Simulation summary

EuSc₂O₄ (#227) by r2SCAN -> minimum scandium–oxygen bond distance d_min 2.14 angstrom, minimum europium–oxygen bond distance d_min 2.30 angstrom
BiGaAl₂S₆ (#15) by r2SCAN+rVV10 -> minimum aluminum–sulfur bond distance d_min 2.19 angstrom, minimum gallium–sulfur bond distance d_min 2.27 angstrom, minimum bismuth–sulfur bond distance d_min 2.68 angstrom
CdH₂SCl₂ (#36) by r2SCAN+rVV10 -> abs(C_Q) for Cl 16.0 MHz, Cl NQR frequency ν_NQR (highest line) 8.15 MHz
La₆AuGa (#139) by r2SCAN -> interband ε_2 at 0.5 eV 75, interband ε_2 at 0.75 eV 72, interband ε_2 at 1 eV 56, interband ε_2 at 1.25 eV 51, interband ε_2 at 1.5 eV 40, interband ε_2 at 2 eV 25
AgAs₃S₅ (#12) by HSE06 -> calculated smallest direct gap 0.87 eV, calculated E_g^SOC 0.85 eV
K2RuONBr5 (Pnma) by r2SCAN+rVV10 -> electron effective mass along c 1.2 mₑ, electron effective mass m_e* along the b direction 2.4 mₑ, effective mass of electrons along the crystallographic a axis 3.8 mₑ
SrCu₂Sb₂ (#12) by r2SCAN -> abs(C_Q) for Cu 11.1 MHz, Cu NQR frequency ν_NQR (highest line) 5.95 MHz, principal component of the electric field gradient at the antimony site 30.3 ×10²¹ V/m², EFG asymmetry (Sb) 0.26, abs(C_Q) for Sb 397 MHz, Sb NQR frequency ν_NQR (highest line) 118 MHz
CaTaBO₅ (#15) by r2SCAN -> m_h* at 6° from [101] 2.4 mₑ, m_h* at 13° from [10−1] 4.0 mₑ, hole effective mass along [010] 4.3 mₑ
La₂Mo₃O₁₂ (#15), absolute temperature 300 K by r2SCAN -> ω at 50% κ_ph accumulation (100 nm grains) 51 cm⁻¹, ω at 90% κ_ph accumulation (100 nm grains) 291 cm⁻¹
Fe2VO5 (C2/c) by r2SCAN+U -> formation enthalpy -1.96 eV/atom
Cu₅Zn₂Ge (#139) by r2SCAN -> principal component of the electric field gradient at the zinc site -0.16 ×10²¹ V/m², EFG asymmetry (Zn) 0.00, abs(C_Q) for Zn 0.479 MHz, Zn NQR frequency ν_NQR (highest line) 0.144 MHz, principal component of the electric field gradient at the germanium site 2.03 ×10²¹ V/m², EFG asymmetry (Ge) 0.00
LuTiO₃ (#9) by r2SCAN+U (remark: not an altermagnet) -> current spin polarization P (maximized over direction) 0.00 %, maximal altermagnetic spin-splitting energy 0.00 eV, average altermagnetic (AM) splitting of opposite-spin bands 0.000 eV